Calculated properties

Sr5Cu2F12 (C2/m) by r²SCAN+rVV10 -> cell volume V (Z = 2) 590.9 Å³
Sn6In3PdAu2 (Cm) by GGA-PBEsol -> cell volume V 596.9 Å³, number of formula units Z 2
vacancy-ordered double perovskite Cs2SnCl6 (Fm-3m) by GGA-PBEsol -> cell volume V (36 atoms) 1108 Å³
Ga2Ti6C (P-3m1) by r²SCAN -> cell volume V 135.5 Å³, number of formula units Z 1
B2 YZn by r²SCAN -> cell volume V 45.31 Å³, number of atoms in the cell 2
SnAgSb (Ima2) by optB88-vdW -> cell volume V 312.4 Å³, number of atoms in the cell 12, volume per atom 26.03 Å³
IrTi2 (I4/mcm) by GGA-PBEsol -> cell volume V 197.8 Å³, number of atoms in the cell 12, volume per atom 16.48 Å³
Ru2O3 (R-3c) by GGA-PBEsol -> cell volume V (hexagonal axes, Z = 6) 309.0 Å³
HgNaSe (C2/m) by GGA-PBEsol (remark: doubtful: it relaxed to a cell whose proportions differ from the given one's by over 8%) -> cell volume V 329.5 Å³, number of formula units Z 4
MgSrPO4F (C2/c) by PBEsol0 -> cell volume V 381.7 Å³, number of formula units Z 4, volume per atom 11.93 Å³
Pt2NCl (P-4m2) by PET-OMat-S (machine-learned potential) -> cell volume V (4 atoms) 63.07 Å³
GaInAs2 (Cmmm) by HSE06 -> cell volume V 433.0 Å³, number of formula units Z 4
AlCaSiH (P3m1) by rev-vdW-DF2 -> cell volume V 68.80 Å³, number of formula units Z 1
In2ScSbTe6 (Pm) by LDA -> cell volume V 325.1 Å³, number of atoms in the cell 10
NdPt2 (Fd-3m) by PET-OMat (a learned potential that was trained on PBE), at its own relaxed structure and not DFT's -> cell volume V 474.7 Å³, number of atoms in the cell 24, volume per atom 19.78 Å³
Ca2SeH2 (P-3m1) by PBE0-1/3 -> cell volume V 93.36 Å³, number of atoms in the cell 5
B2NAs (P-4m2) by r²SCAN -> cell volume V (4 atoms) 38.28 Å³
GaCuP (F-43m) by r²SCAN+rVV10 -> cell volume V (12 atoms) 192.6 Å³
wurtz-stannite CdLi2SiS4 by r²SCAN -> cell volume V 330.6 Å³, number of atoms in the cell 16, volume per atom 20.66 Å³
Eu2HfO5 (Cc) by r²SCAN -> cell volume V (32 atoms) 453.1 Å³
BiTlTe2 (R-3m) by rev-vdW-DF2 -> cell volume V (hexagonal axes, Z = 3) 422.0 Å³
PdPrH4 (Cmcm) by HSE06 -> cell volume V 245.0 Å³, number of atoms in the cell 24
In2EuO4I (P4/mmm) by HSE06 -> cell volume V 141.1 Å³, number of formula units Z 1
MnCaS2O8 (C2/m) by r²SCAN -> cell volume V (24 atoms) 309.4 Å³